Calculated properties

Zr$_{2}$Nb$_{4}$FeAs$_{2}$ [Amm2] was studied in r²SCAN, where its volume of the unit cell (18 atoms) equals 313.4 Å³ and its volume per atom equals 17.41 Å³. Cu2HgGeS2Te2 [C2] was studied in LC-ωPBE, where its volume of the unit cell equals 368.4 Å³, its number of formula units Z equals 2 and its volume per atom equals 23.03 Å³. Ag$_{6}$Cd$_{2}$Sn [P$\bar{1}$] was studied in r²SCAN+rVV10, where its volume of the unit cell equals 328.5 Å³ and its number of formula units Z equals 2. GaAl$_{3}$As$_{3}$Sb [R3m] was studied in optPBE-vdW, where its volume of the unit cell (hexagonal axes) equals 609.8 Å³, its number of formula units Z equals 3 and its volume per atom equals 25.41 Å³. TiNi$_{5}$Ge [P$\bar{1}$] was studied in r²SCAN, where its volume of the unit cell equals 319.2 Å³ and its number of atoms in the cell equals 28. SnSi2 [I4/mmm] was studied in PET-MAD-S 1.6 (machine-learned potential), where its volume of the unit cell equals 119.9 Å³ and its number of atoms in the cell equals 6. Sc$_{2}$TiBiO$_{6}$ [R3] was studied in GGA-PBEsol, where its volume of the unit cell (hexagonal axes) equals 369.2 Å³, its number of atoms in the cell equals 30 and its volume per atom equals 12.31 Å³. alpha-potassium heptafluorotantalate was studied in r²SCAN, where its volume of the unit cell equals 622.8 Å³ and its number of formula units Z equals 4. Sr$_{2}$PdGa$_{3}$ [P$\bar{6}$m2] was studied in PET-OMat-S (machine-learned potential), where its volume of the unit cell equals 154.6 Å³ and its number of formula units Z equals 1. In$_{3}$AlAs$_{4}$ [P3m1] was studied in r²SCAN, where its volume of the unit cell (8 atoms) equals 216.1 Å³. Within GFN1-xTB (tight binding), PbSi$_{2}$N$_{4}$ [Cc] is found to have a volume of the unit cell of 346.3 Å³ and a number of formula units Z of 4. Within r²SCAN, Tl$_{3}$AgMo$_{2}$O$_{8}$ [P$\bar{3}$m1] is found to have a volume of the unit cell (Z = 1) of 248.1 Å³.